First-principles data

r2SCAN meta-GGA predicts that Y3Rh2Ir in P-3m1 has a ΔE_hull of 0.0 meV per atom, a cohesive energy (E_coh) of 5.95 eV/atom, a density of states at the Fermi level of 0.42 per eV per atom, an unrenormalized Sommerfeld coefficient γ0 of 5.94 mJ/(mol K²), a crystallographic density Dx of 9.24 g/cc and an E_form (SOC) of -0.875 eV/atom. r2SCAN, harmonic gives V2SiC in P63/mmc an upper-to-lower edge frequency ratio of the lowest phonon band gap (r2SCAN, 1 if no gap) of 1.02, a zero-point energy (r2SCAN) of 69.8 meV per atom and a phonon entropy at 298 K calculated with r2SCAN of 66.0 J/(mol K). PET-MAD, harmonic, at constant volume, on a structure that the potential relaxed and DFT didn't predicts that YSi5 in P2/m has a MLIP harmonic CV(298 K) of 126.0 J/(mol K). r2SCAN meta-GGA predicts that Sc6SbAs3P2 in C2/m has a ΔE_hull of 33 meV per atom, a cohesive energy (E_coh) of 5.02 eV/atom, a density of states at the Fermi level of 0.13 per eV per atom, an unrenormalized Sommerfeld coefficient γ0 of 3.6 mJ/(mol K²), a crystallographic density Dx of 4.53 g/cc and an E_form (SOC) of -1.516 eV/atom. a learned potential, quasi-harmonic to first order, at constant pressure, without any electrons' part, on a structure that the potential relaxed and DFT didn't gives HfWCo in Imma a Cp at 300 K (MLIP) of 72.0 J/(mol K). r2SCAN meta-GGA predicts that EuHfAs2 in R-3m has a ΔE_hull of 0.0 meV per atom, a cohesive energy (E_coh) of 4.98 eV/atom, a density of states at the Fermi level of 0.43 per eV per atom, an unrenormalized Sommerfeld coefficient γ0 of 4.04 mJ/(mol K²), a crystallographic density Dx of 8.54 g/cc and an E_form (SOC) of -1.411 eV/atom. r2SCAN meta-GGA gives LaCu3Zn in I4mm a ΔE_hull of 54 meV per atom, a cohesive energy (E_coh) of 3.58 eV/atom, a density of states at the Fermi level of 0.49 per eV per atom, an unrenormalized Sommerfeld coefficient γ0 of 5.80 mJ/(mol K²) and a crystallographic density Dx of 7.44 g/cc. r2SCAN meta-GGA predicts that HfRh2Pt in P4/mmm has a ΔE_hull of 0.0 meV per atom, a cohesive energy (E_coh) of 6.69 eV/atom, a density of states at the Fermi level of 0.57 per eV per atom, an unrenormalized Sommerfeld coefficient γ0 of 5.36 mJ/(mol K²), a crystallographic density Dx of 15.72 g/cc and an E_form (SOC) of -0.952 eV/atom.